{"formula": "YNbSi", "sg": "P4/nmm", "xc": "DFT (r2SCAN)", "DOS at E_F [per eV per atom]": 0.35}
{"formula": "Y3MgCo", "sg": "P-1", "xc": "DFT (r2SCAN)", "DOS at E_F [per eV per atom]": 0.87}
{"formula": "Mg4In5Ga", "sg": "P-1", "xc": "DFT (r2SCAN)", "DOS at E_F [per eV per atom]": 0.37}
{"formula": "tetragonal Pd3Pt", "sg": "I4/mmm", "xc": "DFT (r2SCAN)", "DOS at E_F [per eV per atom]": 1.17}
{"formula": "tetragonal RhPt6Au", "sg": "P4/mmm", "xc": "DFT (r2SCAN)", "DOS at E_F [per eV per atom]": 1.02}
{"formula": "tetragonal SrMgCuSn2", "sg": "I-4m2", "xc": "DFT (r2SCAN)", "DOS at E_F [per eV per atom]": 0.22}
{"formula": "Ca6MgPd2", "sg": "Immm", "xc": "DFT (r2SCAN)", "DOS at E_F [per eV per atom]": 0.67}
{"formula": "monoclinic V6O13", "sg": "Cm", "xc": "r2SCAN+U", "DOS at E_F [per eV per atom]": 0.062}
{"formula": "tetragonal Ca2Pd3PtSn4", "sg": "P-4m2", "xc": "DFT (r2SCAN)", "DOS at E_F [per eV per atom]": 0.41}
{"formula": "orthorhombic Co3Pt2Ga8", "sg": "Cmmm", "xc": "DFT (r2SCAN)", "DOS at E_F [per eV per atom]": 0.29}
{"formula": "hexagonal Y3Rh9Sn3P2", "sg": "P-62m", "xc": "DFT (r2SCAN)", "DOS at E_F [per eV per atom]": 0.40}
{"formula": "tetragonal Ta4Rh5In", "sg": "P4/mmm", "xc": "DFT (r2SCAN)", "DOS at E_F [per eV per atom]": 0.67}